Task: estimate the r2SCAN+rVV10 result for Nb2SiO5 in P-1.
Answer: net moment per formula unit 0.00 μB

Q: What does AM05 give for 2H-BaCoO3?
A: The net moment per formula unit is 1.00 μB.